Calculated properties

BEEF-vdW predicts that AlB (space group #166) has a conventional cell volume (hexagonal axes, 12 atoms) of 127.9 Å³.
r²SCAN predicts that CuAl4InO8 (space group #160) has a volume of the unit cell (hexagonal axes, Z = 3) of 418.6 Å³.
r²SCAN predicts that CoRuPd (space group #166) has a unit cell volume (hexagonal axes) of 238.7 Å³ and a number of formula units Z of 6.
PBEsol gives Hf3Sc3Ru4Ga2 (space group #139) a conventional cell volume of 402.8 Å³ and a number of formula units Z of 2.